DFT results

In experiments on CdSiAs2 (I-42d), the standard entropy is 150.8 J/(mol K). When chalcopyrite cadmium silicon arsenide (CdSiAs2) is calculated with r²SCAN, the mean linear thermal expansion coefficient at 300 K is 5.484 10⁻⁶/K, the mean Grüneisen parameter at 300 K is 0.718, the heat capacity at constant pressure at 300 K is 91.12 J/(mol K) and the entropy at 298.15 K is 132.56 J/(mol K).
We ran r²SCAN on Ca2 Cu3 Ga2 [#12] and found that its energy above hull is 61 meV/atom, its cohesive energy is 3.36 eV/atom, its states at Fermi level is 0.39 per eV per atom, its unenhanced Sommerfeld coefficient is 6.37 mJ/(mol K²) and its density is 5.14 g/cm³.
We ran r²SCAN on Cd1 Cu1 Ga1 S3 [#8] and found that its vibrational entropy (50 K) is 27.0 J/(mol K), its vibrational entropy (100 K) is 69.6 J/(mol K), its vibrational entropy (200 K) is 141.6 J/(mol K), its vibrational entropy (298 K) is 193.8 J/(mol K), its vibrational entropy (600 K) is 292.8 J/(mol K) and its vibrational entropy (1000 K) is 368.4 J/(mol K).
When TaVSi2SbP [P4mm] is calculated with PBEsol+DMFT, the electronic heat capacity coefficient γ is 6.006 mJ/(mol K²).
When Ce2 Sb1 [#139] is calculated with r²SCAN+rVV10, the energy above hull is 0.0 meV/atom, the cohesive energy is 4.79 eV/atom, the states at Fermi level is 1.30 per eV per atom, the unenhanced Sommerfeld coefficient is 9.18 mJ/(mol K²) and the density is 7.34 g/cm³.
When TiTaN2 [P-3m1] is calculated with GGA-PBEsol, the lowest optical phonon at the zone centre (negative if imaginary) is 194.8 cm⁻¹, the mean linear thermal expansion coefficient at 300 K is 6.385 10⁻⁶/K, the thermal expansion coefficient across the c axis at 300 K is 8.727 10⁻⁶/K, the thermal expansion coefficient along the c axis at 300 K is 1.700 10⁻⁶/K, the mean Grüneisen parameter at 300 K is 1.855 and the heat capacity at constant pressure at 300 K is 78.96 J/(mol K).
We ran r²SCAN+rVV10 on inverse perovskite Sr₃SnO and found that its vibrational entropy (50 K) is 28.0 J/(mol K), its vibrational entropy (100 K) is 76.5 J/(mol K), its vibrational entropy (200 K) is 146.5 J/(mol K), its vibrational entropy (298 K) is 192.5 J/(mol K), its vibrational entropy (600 K) is 277.5 J/(mol K) and its vibrational entropy (1000 K) is 340.5 J/(mol K).
We ran PBEsol+DMFT on Bi3 O9 Ru2 Sc1 [#12] (at p = 15 GPa) and found that its electronic heat capacity coefficient γ is 41.25 mJ/(mol K²).
We ran PBEsol+DMFT on C2 Nb3 [#167] and found that its electronic heat capacity coefficient γ is 7.985 mJ/(mol K²).
When Al6 La5 Y1 [#71] is calculated with r²SCAN, the energy above hull is 78 meV/atom, the cohesive energy is 4.17 eV/atom, the states at Fermi level is 0.31 per eV per atom, the unenhanced Sommerfeld coefficient is 8.6 mJ/(mol K²) and the density is 4.86 g/cm³.
When silver bismuth tungstate (AgBiW2O8) [#82] is calculated with r²SCAN, the isochoric heat capacity (50 K) is 73 J/(mol K), the isochoric heat capacity (100 K) is 132 J/(mol K), the isochoric heat capacity (200 K) is 197 J/(mol K), the isochoric heat capacity (298 K) is 233 J/(mol K), the isochoric heat capacity (600 K) is 276 J/(mol K) and the isochoric heat capacity (1000 K) is 290 J/(mol K).
When Ga1 Li1 Ni1 Ru1 [#216] is calculated with PBEsol+DMFT, the electronic heat capacity coefficient γ is 8.920 mJ/(mol K²).
We ran r²SCAN+U on As2 Cr1 O8 Pa1 [#8] and found that its energy above hull is 252 meV/atom, its states at Fermi level is 0.20 per eV per atom, its unenhanced Sommerfeld coefficient is 5.5 mJ/(mol K²), its density is 5.88 g/cm³ and its formation energy with spin-orbit coupling is -2.102 eV/atom.
Experimentally, Cu3 S4 Sn1 (I-42m) has a density of 4.56 g/cm³ (kuramite, calculated from cell, X-ray). We ran r²SCAN on Cu3 S4 Sn1 [#121] and found that its energy above hull is 0.0 meV/atom, its cohesive energy is 3.78 eV/atom, its states at Fermi level is 0.48 per eV per atom, its unenhanced Sommerfeld coefficient is 9.12 mJ/(mol K²), its density is 4.73 g/cm³ and its formation energy with spin-orbit coupling is -0.434 eV/atom.
We ran r²SCAN on Ru1 Sn1 Y4 [#15] and found that its energy above hull is 58 meV/atom, its cohesive energy is 4.85 eV/atom, its states at Fermi level is 0.76 per eV per atom, its unenhanced Sommerfeld coefficient is 10.74 mJ/(mol K²), its density is 5.69 g/cm³ and its formation energy with spin-orbit coupling is -0.509 eV/atom.
When H3 Li1 Rh1 [#221] is calculated with r²SCAN, the energy above hull is 0.0 meV/atom, the cohesive energy is 3.17 eV/atom, the states at Fermi level is 0.12 per eV per atom, the unenhanced Sommerfeld coefficient is 1.45 mJ/(mol K²) and the density is 4.77 g/cm³.